Computed values

Within MVS, Al$_{2}$Pd$_{5}$Np in I4/mmm (remark: not the ground state) is found to have a net moment of 3.57 μB/formula unit.
Al$_{2}$Zr in Fd$\bar{3}$m was studied in PBE, where its magnetic moment equals 0.00 μB per formula unit.
HfCu$_{3}$LiTeS$_{3}$ in R3m was studied in HSE06, where its total spin moment equals 0.00 μB/formula unit.
Within r2SCAN, RbHS in P4/nmm is found to have a total magnetic moment of 0.00 μB/formula unit.
Within r2SCAN, Mn$_{17}$La$_{2}$ in R$\bar{3}$m (remark: doubtful; another spin order may be lower) is found to have a total magnetic moment of 15.28 μB per formula unit.
Within r2SCAN+U, RuCo$_{3}$Y$_{4}$O$_{14}$ in R$\bar{3}$m is found to have a total spin moment of 0.00 μB/formula unit.
Within optB86b-vdW, AgTe$_{3}$ in R$\bar{3}$m is found to have a total magnetic moment of 0.00 μB per formula unit.
AuO$_{2}$F$_{6}$ in P$\bar{1}$ was studied in rev-vdW-DF2, where its magnetic moment equals 1.00 μB/formula unit.
Within r2SCAN, NiCo$_{3}$Hf$_{2}$ in R$\bar{3}$m is found to have a magnetic moment of 3.26 μB/formula unit.
Within r2SCAN, AlEu in Pmmn is found to have a total magnetic moment per formula unit of 7.31 Bohr magnetons.
rock-salt YTe in Fm$\bar{3}$m was studied in r2SCAN, where its magnetic moment equals 0.00 μB per formula unit.
Rb3Mn2As2F in I4/mmm was studied in PBE, where its total spin moment equals 0.00 μB per formula unit.
Within r2SCAN, Al$_{8}$Ga$_{2}$Cr in C2/m is found to have a net moment of 0.00 μB/formula unit.
Within r2SCAN+rVV10, ScCuPbS$_{3}$ in Cmcm is found to have a total spin moment of 0.00 μB/formula unit.
Mg$_{2}$GeSiN$_{4}$ in Pc was studied in r2SCAN+rVV10, where its magnetic moment equals 0.00 μB per formula unit.
Within r2SCAN, BiTc$_{2}$Ti in Fm$\bar{3}$m is found to have a total magnetic moment per formula unit of 0.00 Bohr magnetons.
Mn$_{4}$Ag$_{3}$O$_{8}$ in P2/m was studied in r2SCAN+U, where its net moment per formula unit equals 0.00 μB.
Ni$_{2}$CoRu$_{4}$ in Fmm2 was studied in BEEF-vdW (remark: another spin order may be lower), where its magnetic moment equals 0.98 μB per formula unit.
AlGaAs$_{2}$ in Pmc2$_{1}$ was studied in r2SCAN, where its total spin moment per formula unit equals 0.00 μB.
zinc-blende AlP in F$\bar{4}$3m was studied in r2SCAN+rVV10, where its net moment equals 0.00 μB/formula unit.
Within LDA, Pt$_{2}$VSe$_{6}$ in C2/m (remark: another spin order may be lower) is found to have a total spin moment of 1.36 μB per formula unit.
Within WC, Co2Cu2Al in I4/mmm (remark: another spin order may be lower) is found to have a magnetic moment per formula unit of 1.36 μB.
GaMg$_{2}$Li in Fm$\bar{3}$m was studied in r2SCAN, where its magnetic moment per formula unit equals 0.00 μB.
Au$_{4}$Pd$_{7}$Y in P4/mmm was studied in r2SCAN, where its total magnetic moment equals 0.00 μB per formula unit.
Within r2SCAN+rVV10, FeS in P$\bar{6}$2c (remark: other calculations of this phase find no net moment) is found to have a total magnetic moment of 1.99 μB per formula unit.
Lu$_{3}$La$_{2}$Na in P$\bar{6}$m2 was studied in r2SCAN (remark: the magnetic order is undecided), where its magnetic moment equals 0.69 μB per formula unit.
Within r2SCAN, Sr3Rh4Cu2 in C2/m is found to have a total magnetic moment of 0.00 μB/formula unit.
Within r2SCAN, CoReSi in Ama2 is found to have a magnetic moment per formula unit of 0.42 μB.
Within r2SCAN, Ga3Ge2 in Cmmm is found to have a total magnetic moment of 0.00 μB per formula unit.
Within HSE06, cubic BiBa$_{2}$SbO$_{6}$ is found to have a total magnetic moment of 0.00 μB/formula unit.
Within r2SCAN+rVV10, CrVSe5 in P21/m is found to have a total magnetic moment per formula unit of 0.00 μB.
InZn$_{2}$NaSe$_{4}$ in R$\bar{3}$m was studied in r2SCAN+rVV10, where its total spin moment equals 0.00 μB per formula unit.